Calculated properties

Task: estimate the r²SCAN+rVV10 result for SiAs₄Se₈ (F4̄3m).
Answer: electron effective mass m* 0.23 m_0

Task: estimate the r²SCAN result for MnCo4Al5 (P4/mmm).
Answer: manganese 3d occupation number per atom 5.9, centre of gravity of the occupied Mn 3d states with respect to the Fermi energy -2.38 eV, cobalt 3d occupation number per atom 8.1, centre of gravity of the occupied Co 3d states with respect to the Fermi energy -1.95 eV, aluminum 3p occupation number per atom 2.3 and centre of gravity of the occupied Al 3p states with respect to the Fermi energy -4.28 eV

Q: What does r²SCAN give for Si substituting for P (site 1 of 3) in Ga4Al2P3As3 (Pm) (1 in 6)?
A: The substitutional energy is 2.22 eV.

Q: What does DFT-LDA give for TaP (Cmcm) ((001)-plane biaxial strain: -1%)?
A: The electronic DOS in a window of about ±0.2 eV centered on the Fermi energy is 0.430 states/eV per atom, the average vF is 4.650 10⁵ m/s, the strain energy is 4.611 meV per atom and the mean in-plane stress σ∥ (positive = tensile) is -5.201 GPa.

Q: What does r²SCAN give for Eu₂Pt₃Si₅ (Ibam)?
A: The formation enthalpy is -0.95 eV per atom.

Q: What does r²SCAN+rVV10 give for the Cu (111)/orthorhombic perovskite-type LaScO₃ (100) interface?
A: The interface spacing is 1.80 Å.

Task: estimate the r²SCAN result for MnSc2ZrS6 (R3).
Answer: shear modulus 35.5 GPa, tensile modulus 93.2 GPa, Poisson's ratio 0.31, theoretical density 3.39 g/cc, B 82.9 GPa and elastic anisotropy index Aᵁ 0.06

Q: What does r²SCAN give for Ce₄TiO₄S₄ (C2/m)?
A: The EFG Vzz (Ti) is -9.14 ×10²¹ V/m², the electric field gradient asymmetry η at the titanium nucleus is 0.08, the magnitude of the Ti quadrupole coupling constant is 54.6 MHz and the Ti NQR frequency ν_NQR (highest line) is 11.7 MHz.

Task: estimate the r²SCAN+rVV10 result for BaHgNpBr₆ (P312).
Answer: computed Eg (direct) 0.74 eV and computed electronic band gap Eg with SOC included 0.52 eV

Task: estimate the G0W0 and the Wannier-Mott model, for the lowest exciton, which may be dark or indirect result for Ba₂SmInSe₅ (Cmc2₁) (after r2SCAN+rVV10 structural relaxation) (remark: with the binding by the Wannier–Mott model; 4f levels left out).
Answer: computed optical (excitonic) gap 2.37 eV

Task: estimate the MEAM (force field) result for MoPd₄ (R3̄m) ((0001)-plane biaxial strain: -0.75%).
Answer: minimum optical phonon frequency ω_min at the Γ point (imaginary modes negative) 55.91 cm^-1

Task: estimate the r²SCAN+U+rVV10 result for CsCuMn₂Cl₈ (P3̄).
Answer: ΔE_hull 83 meV per atom and theoretical density 3.23 g/cc

Q: What does r²SCAN with HSE06 band edges give for Co on the Zn site in Cu₂ZnSiSe₂S₂ (C2) (growth conditions giving the lowest defect formation energy) (remark: further charges may be stable)?
A: The defect formation energy E^f for a mid-gap Fermi level is 0.41 eV.

Task: estimate the r²SCAN+rVV10 with HSE06 band edges result for a rhombohedral BaTiO₃ (112̄0)/hexagonal InN (112̄0) heterostructure.
Answer: band offset VBM(film) − VBM(substrate) -2.08 eV and band offset CBM(film) − CBM(substrate) 0.90 eV

Q: What does r²SCAN+rVV10 and r²SCAN give for Hg₂SnSe₄ (I4̄)?
A: The single-crystal elastic constant C16 is 1.9 GPa.

Q: What does r²SCAN give for K2NaBO3 (C2)?
A: The potassium 3p occupation number per atom is 5.9, the normalized first moment of the occupied K 3p projected density of states about the VBM is -12.76 eV, the boron 2p occupation number per atom is 1.1, the normalized first moment of the occupied B 2p projected density of states about the VBM is -3.72 eV, the oxygen 2p occupation number per atom is 5.1 and the normalized first moment of the occupied O 2p projected density of states about the VBM is -2.11 eV.